Computed values

We ran DFT-r2SCAN on rhombohedral Si$_5$C$_2$Ge$_3$ (space group R3m, rhombohedral) (at p = 6 GPa) and found that its volume strain ε$_V$ is -5.286 %.

We ran HSE06+D3 on rhombohedral Ge$_2$S$_3$H$_2$ (space group R-3, rhombohedral) (at p = 6 GPa) and found that its volume strain ε$_V$ is -23.54 %.

When rhombohedral In$_3$Ga$_2$As$_4$Sb (space group R3m, rhombohedral) (at p = 4.5 GPa) is calculated with DFT-r2SCAN, the volume strain ε$_V$ is -6.558 %.

When Pd2CuSn4 (space group R-3m) (at 2 GPa) is calculated with DFT-r2SCAN, the volume strain ε$_V$ is -2.040 %.

When rhombohedral magnesium telluride (MgTe) (space group R3m, rhombohedral) (at p = 0.5 GPa) is calculated with DFT-r2SCAN, the volume strain ε$_V$ is -1.372 %.

We ran DFT-r2SCAN on Cd3Zn2Se3Te2 (space group R3m) (at 4 GPa) and found that its volume strain ε$_V$ is -5.221 %.

When TiMoSi2C4 (space group P3m1) (at 12 GPa) is calculated with DFT-r2SCAN, the volume strain ε$_V$ is -5.140 %.

We ran DFT-r2SCAN on rhombohedral Nb$_3$Mo$_2$Cu$_2$ (space group R3m, rhombohedral) (at p = 1.5 GPa) and found that its volume strain ε$_V$ is -0.856 %.

When trigonal Sc$_2$InGaO$_6$ (space group P-3m1, trigonal) (at p = 1.5 GPa) is calculated with DFT-HSE06, the volume strain ε$_V$ is -0.843 %.

We ran DFT-r2SCAN on tetragonal Mg$_2$SnSiN$_4$ (space group I-42m, tetragonal) (at p = 4 GPa) and found that its volume strain ε$_V$ is -2.297 %.

We ran DFT-r2SCAN on Rb4PtAs2 (space group R-3m) (at 4.5 GPa) and found that its volume strain ε$_V$ is -17.14 %.

When Pt5SnSb (space group P4/mmm) (at 3 GPa) is calculated with DFT-r2SCAN, the volume strain ε$_V$ is -1.454 %.